We ran HSE06 on PbGe7O16 (Cmmm) (carriers: electrons) and found that its least vertical distance from the electrons' band to the next, near its edge, in HSE06 is 2.25 eV and its least vertical distance from the electrons' band to the next, near its edge, in HSE06, up to 5 eV is 2.25 eV.